Task: estimate the DFT (r2SCAN) result for Ir2Li6Ge (space group No. 166).
Answer: ⟨q_Bader⟩(Li) 0.84 e, ⟨q_Bader⟩(Ir) -2.00 e and ⟨q_Bader⟩(Ge) -1.05 e

Task: estimate the DFT (r2SCAN) result for SnInMg6 (space group No. 123).
Answer: maximum ρλ over the transport axes 12.2 ×10⁻¹⁶ Ω m²

Q: What does r2SCAN with HSE06 band edges give for the Mg_Y defect in InY3O6 (space group No. 148) (remark: further charges may be stable)?
A: The ZPL (e⁻ capture at q = 0) is 4.01 eV, the relaxation energy for electron capture in charge state 0 is 1.08 eV, the ⟨ħω⟩ (e⁻ capture, initial q = 0) is 48 meV, the lower-bound Huang-Rhys factor for capture of an electron by the defect with charge 0 is 22.4, the classical CC-diagram barrier to nonradiative electron trapping by a defect of charge 0 is 2.00 eV and the emission peak energy for radiative electron capture in charge state 0 is 2.93 eV.

Task: estimate the hybrid DFT (HSE06) result for ordered In1.5Al0.5F3 (space group No. 71).
Answer: computed smallest direct gap 3.95 eV and computed band gap with SOC 3.51 eV